DFT results

- bismuth(III) arsenate (I41/a, #88): PBE unit cell volume (24 atoms) 322.5 Å³